{"formula": "VRh intermetallic", "sg": "Pm3̄m", "case": "double counting: fixed, bands: pbesol, kelvin: 600", "xc": "PBEsol+DMFT at 600 K with a fixed double counting", "proportion of states on the magnetic ions at the poorer edge of the DMFT band gap, defined as 0 if the gap is absent or set by a broad band [%]": 0.00, "electronic heat capacity coefficient by DMFT [mJ/(mol K²)]": 27.0}
{"formula": "terbium titanium silicide TbTiSi", "sg": "P4/nmm", "xc": "PBEsol+DMFT at 600 K with a fixed double counting", "remark": "4f levels left out", "proportion of states on the magnetic ions at the poorer edge of the DMFT band gap, defined as 0 if the gap is absent or set by a broad band [%]": 0.00, "electronic heat capacity coefficient by DMFT [mJ/(mol K²)]": 11.58}
{"formula": "Ti₂Co₃IrIn₂ intermetallic", "sg": "P4/nmm", "case": "double counting: fixed, bands: r2scan, kelvin: 600", "xc": "r2SCAN+DMFT at 600 K with a fixed double counting", "proportion of states on the magnetic ions at the poorer edge of the DMFT band gap, defined as 0 if the gap is absent or set by a broad band [%]": 0.00, "electronic heat capacity coefficient by DMFT [mJ/(mol K²)]": 43.2}
{"formula": "Zr2CoGe2", "sg": "C2/m", "xc": "PBEsol+DMFT at 600 K with a fixed double counting", "proportion of states on the magnetic ions at the poorer edge of the DMFT band gap, defined as 0 if the gap is absent or set by a broad band [%]": 0.00, "electronic heat capacity coefficient by DMFT [mJ/(mol K²)]": 9.65}
{"formula": "HfVFeC", "sg": "I4mm", "case": "double counting: fixed, bands: pbesol, kelvin: 600", "xc": "PBEsol+DMFT at 600 K with a fixed double counting", "proportion of states on the magnetic ions at the poorer edge of the DMFT band gap, defined as 0 if the gap is absent or set by a broad band [%]": 0.00, "electronic heat capacity coefficient by DMFT [mJ/(mol K²)]": 20.8}
{"formula": "vanadium nitride V₃N₂", "sg": "R3̄c", "xc": "r2SCAN+DMFT at 600 K with a fixed double counting", "proportion of states on the magnetic ions at the poorer edge of the DMFT band gap, defined as 0 if the gap is absent or set by a broad band [%]": 0.00, "electronic heat capacity coefficient by DMFT [mJ/(mol K²)]": 9.85}
{"formula": "La₃NiSn₂ intermetallic", "sg": "Pnma", "xc": "PBEsol+DMFT at 600 K with a fixed double counting", "proportion of states on the magnetic ions at the poorer edge of the DMFT band gap, defined as 0 if the gap is absent or set by a broad band [%]": 0.00, "electronic heat capacity coefficient by DMFT [mJ/(mol K²)]": 18.36}
{"formula": "Ni₅Pt₆ intermetallic", "sg": "P1", "xc": "PBEsol+DMFT at 600 K with a fixed double counting", "proportion of states on the magnetic ions at the poorer edge of the DMFT band gap, defined as 0 if the gap is absent or set by a broad band [%]": 0.00, "electronic heat capacity coefficient by DMFT [mJ/(mol K²)]": 87}
{"formula": "Ti₄MnAl₃ intermetallic", "sg": "P4/mmm", "case": "double counting: fixed, bands: r2scan, kelvin: 600", "xc": "r2SCAN+DMFT at 600 K with a fixed double counting", "proportion of states on the magnetic ions at the poorer edge of the DMFT band gap, defined as 0 if the gap is absent or set by a broad band [%]": 0.00, "electronic heat capacity coefficient by DMFT [mJ/(mol K²)]": 28.0}
{"formula": "VCo3Be2", "sg": "P-3m1", "xc": "r2SCAN+DMFT at 600 K with a fixed double counting", "proportion of states on the magnetic ions at the poorer edge of the DMFT band gap, defined as 0 if the gap is absent or set by a broad band [%]": 0.00, "electronic heat capacity coefficient by DMFT [mJ/(mol K²)]": 3.6}
{"formula": "Ti₅Sn intermetallic", "sg": "Cmcm", "case": "double counting: fixed, bands: pbesol, kelvin: 600", "xc": "PBEsol+DMFT at 600 K with a fixed double counting", "proportion of states on the magnetic ions at the poorer edge of the DMFT band gap, defined as 0 if the gap is absent or set by a broad band [%]": 0.00, "electronic heat capacity coefficient by DMFT [mJ/(mol K²)]": 22.38}
{"formula": "lanthanum cobalt copper germanide La₂Co₃CuGe₄", "sg": "P4̄m2", "xc": "r2SCAN+DMFT at 600 K with a fixed double counting", "proportion of states on the magnetic ions at the poorer edge of the DMFT band gap, defined as 0 if the gap is absent or set by a broad band [%]": 0.00, "electronic heat capacity coefficient by DMFT [mJ/(mol K²)]": 48}
{"formula": "HfTi₇ intermetallic", "sg": "Im3̄m", "case": "double counting: fixed, bands: pbesol, kelvin: 600", "xc": "PBEsol+DMFT at 600 K with a fixed double counting", "proportion of states on the magnetic ions at the poorer edge of the DMFT band gap, defined as 0 if the gap is absent or set by a broad band [%]": 0.00, "electronic heat capacity coefficient by DMFT [mJ/(mol K²)]": 57.6}
{"formula": "Ga1 H2 Nb10 Sn7 V14", "sg": "Cmmm", "case": "double counting: fixed, bands: pbesol, kelvin: 600", "xc": "PBEsol+DMFT at 600 K with a fixed double counting", "proportion of states on the magnetic ions at the poorer edge of the DMFT band gap, defined as 0 if the gap is absent or set by a broad band [%]": 0.00, "electronic heat capacity coefficient by DMFT [mJ/(mol K²)]": 180}
{"formula": "Ti4O3N", "sg": "Pm-3m", "xc": "r2SCAN+DMFT at 600 K", "proportion of states on the magnetic ions at the poorer edge of the DMFT band gap, defined as 0 if the gap is absent or set by a broad band [%]": 0.00, "electronic heat capacity coefficient by DMFT [mJ/(mol K²)]": 16}
{"formula": "YNiAl₂ intermetallic", "sg": "Cmcm", "xc": "r2SCAN+DMFT at 600 K with a fixed double counting", "proportion of states on the magnetic ions at the poorer edge of the DMFT band gap, defined as 0 if the gap is absent or set by a broad band [%]": 0.00, "electronic heat capacity coefficient by DMFT [mJ/(mol K²)]": 3.72}